Calculated properties

CsMg2Zn2As3 in Pmmm | SevenNet-l3i5 (machine-learned potential) | compression modulus: 29 GPa
BaSrGa2Al2 in P4mm, no. 99 | r2SCAN meta-GGA | average QTAIM atomic volume of Ba: 31.2 Å^3 | average QTAIM atomic volume of Sr: 23.1 Å^3 | average QTAIM atomic volume of Ga: 35.1 Å^3 | average QTAIM atomic volume of Al: 17.2 Å^3
Sc6CoP2 in P-62m, no. 189 | r2SCAN meta-GGA | compression modulus: 91 GPa
PdAg6Au in P-6m2, no. 187 | r2SCAN meta-GGA | volume: 17.0 Å^3/atom
TiCoNi2 in P4/mmm, no. 123 | SevenNet-0 (machine-learned potential) | volume: 11.7 Å^3/atom
NiPdF5 in P-1, no. 2 | r2SCAN+U shifted to the HSE06 gap | RI at 589 nm (vibration direction 46° from a): 1.73 | index of refraction at 589 nm for light polarized 33° from the c-axis: 1.85 | index of refraction at 589 nm for light polarized 57° from the c-axis: 2.80
Ba8NiAu2Zn in P2/m | r2SCAN meta-GGA | density ρ: 4.63 g/cm³
FeNi5Cu2 in I4/mmm, no. 139 | r2SCAN meta-GGA | average interband dielectric loss factor ε″ over the 800–2500 nm band: 43